Calculated properties

## lithium borohydride (LiBH₄) (I-4)
r2SCAN+rVV10 results
heat of formation: -0.35 eV atom⁻¹
experiment: LiBH4 (Pnma): formation enthalpy -184.7 kJ/mol (298 K)